DFT results

We ran r²SCAN with HSE06 band edges on the Re/AlP(110) interface (remark: this method failed a lab check: a barrier's change between two contacts on one III–V crystal; this method failed a lab check: a barrier's change between two nitrides or other such compounds on Si or Ge) and found that its electron barrier height is 0.523 eV and its hole barrier height is 1.73 eV.
When the body-centered cubic W(100)/SrSi6N8(100) interface, lattice match 3 is calculated with r²SCAN+rVV10 with HSE06 band edges (remark: this method failed a lab check: a barrier's change between two metals on one substrate), the electron barrier height is 1.68 eV and the hole barrier height is 2.76 eV.
When I4/mcm Mo2B(101) on C2/c Ta2O5(100) is calculated with r²SCAN+rVV10 with HSE06 band edges (remark: this method failed a lab check: a barrier's change between two metals on one substrate), the electron barrier height is 0.85 eV and the hole barrier height is 3.84 eV.
When P63/mmc Re(0001) on P41212 SiO2(101) is calculated with r²SCAN+rVV10 with HSE06 band edges (remark: this method failed a lab check: a barrier's change between two metals on one substrate), the electron barrier height is 2.90 eV and the hole barrier height is 4.66 eV.